Computed values

film of orthorhombic Nb2C (100) on trigonal SiO2 (10-10); r²SCAN+rVV10; minimum atom–atom distance between film and substrate: 1.81 Å
monoclinic LaCuZnFeO6 [Pc]; r²SCAN+U shifted to the HSE06 gap; long-wavelength limit of the optical refractive index n∞: 3.17; electronic part of the relative permittivity (εel): 10.1; 589 nm refractive index: 3.76; optical anisotropy Δn in the long-wavelength limit: 0.456; 589 nm birefringence: 1.171; optical absorption edge at 1 μm⁻¹ (direct transitions only): 1.20 eV
tetragonal Ta3W5 [I-4m2]; rev-vdW-DF2 (remark: doubtful: it includes the strain energy of another functional's geometry); ΔHf: -0.09 eV/atom
tetragonal K4AgBr5 [I4]; r²SCAN+rVV10; ΔHf: -1.64 eV/atom